formula & method & result \\
\hline
C2/m Ta2Te3(20-1) on Fm-3m Ni(110) & r2SCAN+rVV10 & interfacial work of separation 1.50 J/m^2; shortest interatomic distance across the interface 2.45 Å; contact potential difference 0.45 eV \\
Ca$_{2}$Ge(011) (Pnma) on top of TiO$_{2}$(101) (I4$_{1}$/amd) & r2SCAN+rVV10 & interfacial work of separation 1.86 J/m^2; shortest interatomic distance across the interface 2.17 Å; interfacial dipole energy -3.11 eV \\